DFT results

compound & symmetry & method & result \\
\hline
VMn2Ru3 & P4/mmm & DFT-r2SCAN & shear modulus 114 GPa; elastic modulus 291 GPa; Poisson's ratio ν 0.28; volumetric mass density 9.51 g/cc; inverse volume compressibility 219 GPa; universal anisotropy index (5G_V/GR + KV/KR − 6) 0.12 \\
La3Mg3PdPt2 & P-62m & DFT-r2SCAN & shear modulus 24.4 GPa; elastic modulus 65.8 GPa; Poisson's ratio ν 0.35; volumetric mass density 7.67 g/cc; inverse volume compressibility 70.7 GPa; universal anisotropy index (5G_V/GR + KV/KR − 6) 0.32 \\
La2SnSe & I41/amd & r2SCAN+rVV10 & shear modulus 33 GPa; elastic modulus 84 GPa \\
Ti6ZnIn & P-6m2 & DFT-r2SCAN & shear modulus 43 GPa; elastic modulus 113 GPa \\
BaSrBi & P4/nmm & r2SCAN+rVV10 & shear modulus 18.2 GPa; elastic modulus 44.4 GPa; Poisson's ratio ν 0.22; volumetric mass density 5.74 g/cc; inverse volume compressibility 26.5 GPa; universal anisotropy index (5G_V/GR + KV/KR − 6) 0.49 \\
C12H14N2OS & P-1 & r2SCAN+rVV10 & shear modulus 5.2 GPa; elastic modulus 13.8 GPa; Poisson's ratio ν 0.31; volumetric mass density 1.41 g/cc; inverse volume compressibility 10.9 GPa; universal anisotropy index (5G_V/GR + KV/KR − 6) 4.1 \\
Sc3ZrO & P4/mmm & DFT-r2SCAN & shear modulus 37 GPa; elastic modulus 98 GPa \\
Y4Bi3Se & Cmmm & r2SCAN+rVV10 & shear modulus 40.2 GPa; elastic modulus 99.9 GPa; Poisson's ratio ν 0.24; volumetric mass density 7.52 g/cc; inverse volume compressibility 64.9 GPa; universal anisotropy index (5G_V/GR + KV/KR − 6) 1.1 \\
CsMoO3(IO3) & Pna2_1 & DFT-r2SCAN & shear modulus 19.4 GPa; elastic modulus 49.0 GPa; Poisson's ratio ν 0.26; volumetric mass density 4.85 g/cc; inverse volume compressibility 33.9 GPa; universal anisotropy index (5G_V/GR + KV/KR − 6) 0.36 \\
Tm4B3C4 & P-1 & DFT-r2SCAN & shear modulus 56 GPa; elastic modulus 149 GPa \\
CaY3Se4 & Cmmm & DFT-r2SCAN & shear modulus 41.9 GPa; elastic modulus 106 GPa; Poisson's ratio ν 0.27; volumetric mass density 5.33 g/cc; inverse volume compressibility 75.5 GPa; universal anisotropy index (5G_V/GR + KV/KR − 6) 1.8 \\
K3ScSb2 & Ibam & r2SCAN+rVV10 & shear modulus 8 GPa; elastic modulus 21 GPa \\